Ba₃CoScO₆ (R3̄c), T/K = 300 by r²SCAN+U => v_median of heat carriers along the axis of smallest κ 2.2 km s⁻¹, median relaxation time of heat-carrying phonons along the lowest-κ direction 18 ps
SrRhCuSb₂ (P4/nmm) by DFT-r2SCAN => heat of formation -0.60 eV/atom
Sr2Pt4CuGe3 (P-4m2) by DFT-r2SCAN => σ_abs/V for a small spherical nanoparticle in water at λ = 400–700 nm 25 μm²/μm³, σ_abs/V for a small spherical nanoparticle in water at λ = 700–1350 nm 6.7 μm²/μm³
KPbSnBr₆ (P3̄1c) by r²SCAN+rVV10 => average volume of potassium atoms by Bader partitioning 22.3 Å³, average volume of lead atoms by Bader partitioning 25.6 Å³, average volume of tin atoms by Bader partitioning 18.6 Å³, average volume of bromine atoms by Bader partitioning 42.2 Å³
ordered BaIn₂Ge₀.₅Sn₁.₅ (P4̄m2), neutral In vacancy defect (VIn) (site 3 of 3), 30-atom simulation cell by DFT-PBEsol => electronic DOS in a window of about ±0.4 eV centered on the Fermi energy 0.416 states/eV per atom
Ti(101̄0)–1L-MoSe₂ interface by r²SCAN+rVV10 (remark: the sheet didn't stay whole) => ideal work of separation (unrelaxed) 2.56 J/m2, vertical separation dz at the interface 1.85 Å, contact work function 3.97 eV, change in vacuum level upon adsorption of the 2D material 0.676 eV
MnZnF₄ (P2₁2₁2) by DFT-r2SCAN => cell volume per atom 12.1 Å^3/atom
Na₂CdCl₄ (Pbam) by DFT-r2SCAN => density ρ 3.02 g/cc, decomposition energy (negative if stable) 5 meV atom⁻¹, E_coh per atom 2.99 eV/atom
1T-HfS2 (P-3m1) by r²SCAN with spin–orbit coupling (remark: The undoped crystal's own electrons and holes change the coefficient by 10 μV/K or more up to 10¹⁸ per cm³ at 900 K, and the second set's often at heavier doping and lower temperature too. Those values hang on the gap, and on giving electrons and holes the same relaxation time. r2SCAN usually makes a gap too narrow. HSE06 gives these bands a gap of 1.84 eV) => Seebeck coefficient at zero doping and T = 900 K -125 uV/K
V₂RhPd₈ (C2/m) by DFT-r2SCAN => V–Pd nearest-neighbor distance 2.65 Å, Rh–Pd nearest-neighbor distance 2.71 Å
KMo₂S₄ (P2) by DFT-r2SCAN => average volume of potassium atoms by Bader partitioning 22.0 Å³, average volume of molybdenum atoms by Bader partitioning 12.5 Å³, average volume of sulfur atoms by Bader partitioning 25.0 Å³
ZrMnC (P6̄2m) by DFT-r2SCAN => maximum ρλ over the transport axes 42.8 ×10⁻¹⁶ Ω m², spin polarization of the current 4 %
Mn₂Co₄AlSn (R3̄m), double counting: fixed, bands: pbesol, kelvin: 600 by PBEsol+DMFT at 600 K with a fixed double counting, paramagnetic, with an assumed rate for phonons => DMFT-calculated dc resistivity in the PM phase at 600 K 200 μΩ cm, DMFT thermopower in the paramagnetic state at 600 K -7 uV/K
CaMg₁₁Al (C2/m) by DFT-r2SCAN => C44 35.1 GPa, C55 26.5 GPa, C66 24.6 GPa, C15 -0.3 GPa, C25 -3.1 GPa, C35 0.6 GPa
Ta₄N₅(001) on cubic TaN(100) by r²SCAN+rVV10 => work of separation 3.65 J/m2, shortest nearest-neighbor distance across the interface 2.12 Å, interfacial contact potential -0.309 eV
Y₂CuB₄O₁₀ (P2₁/c) by DFT-r2SCAN => centroid of the Y-projected phonon DOS 196 cm-1, centroid of the Cu-projected phonon DOS 216 cm-1, centroid of the B-projected phonon DOS 817 cm-1, centroid of the O-projected phonon DOS 549 cm-1